Compound  Space group  Method  Remark  Result
zinc iron indium oxide ZnFeInO₄  R3m, no. 160  r²SCAN+U  -  unit cell volume (hexagonal axes) 249.3 Å³; number of formula units Z 3; volume per atom 11.87 Å³
rock-salt SrSe  Fm-3m  MS2  -  unit cell volume (Z = 4) 246.2 Å³
Sr₂BiSbO₆  R-3, no. 148  MACE-MPA-0 (machine-learned potential)  -  unit cell volume (hexagonal axes) 459.3 Å³; number of formula units Z 3
CaMg7Ge4  P-43m  PET-OMAD-S+D3(BJ) (machine-learned potential)  -  unit cell volume 258.1 Å³; number of formula units Z 1; volume per atom 21.51 Å³
CoAlO3  R-3  PET-OMat-S (machine-learned potential)  -  unit cell volume (hexagonal axes, 30 atoms) 262.2 Å³
intermetallic YAu₂GaAl  P4/nmm, no. 129  LAK  -  unit cell volume (Z = 2) 201.5 Å³; volume per atom 20.15 Å³
molybdenum tungsten telluride MoW₃Te₈  P-1, no. 2  r²SCAN+D3(BJ)  -  unit cell volume 624.9 Å³; number of formula units Z 2
KCdCl3  Pnma  PBE  -  unit cell volume 542.1 Å³; number of atoms in the cell 20; volume per atom 27.11 Å³
MnFe₃Sb₂(PO₄)₆  P1, no. 1  r²SCAN+U  -  unit cell volume 472.7 Å³; number of formula units Z 1
monoclinic BaBiO₃  C2/m, no. 12  r²SCAN  -  unit cell volume 331.4 Å³; number of atoms in the cell 20; volume per atom 16.57 Å³
sodium rhodium fluoride NaRhF₆  R-3, no. 148  rMS-RPBEl  doubtful: it relaxed to a cell whose proportions differ from the given one's by over 8%  unit cell volume (hexagonal axes) 438.0 Å³; number of formula units Z 3; volume per atom 18.25 Å³
titanium zinc carbide Ti₆Zn₂C  P-62m, no. 189  HSE12s  -  unit cell volume 132.2 Å³; number of atoms in the cell 9
KRhTe2  P-3m1  revM06  -  unit cell volume 111.2 Å³; number of formula units Z 1; volume per atom 27.80 Å³
intermetallic Mg₃La  I4/mmm, no. 139  vdW-DF-cx  -  unit cell volume 428.0 Å³; number of atoms in the cell 16; volume per atom 26.75 Å³
intermetallic Nb₂CoPt₉  P4/mmm, no. 123  r²SCAN  -  unit cell volume 183.7 Å³; number of atoms in the cell 12; volume per atom 15.31 Å³
CsGeB₃O₇  Pna2₁, no. 33  B3LYP  -  unit cell volume 711.8 Å³; number of formula units Z 4